Computed values

Task: estimate the r2SCAN+SOC result for K₂NaLiS₂ (Ibam, orthorhombic).
Answer: r2SCAN band gap with spin-orbit coupling 3.38 eV